{"compound": "Nd(ClO4)3", "space_group": "P63/m", "system": "(10-10) surface, ending in half a plane of O over half a plane of O and Cl, from the bulk band edges", "method": "DFT-HSE06", "remark": "4f levels left out", "CBM depth below vacuum [eV]": 3.21}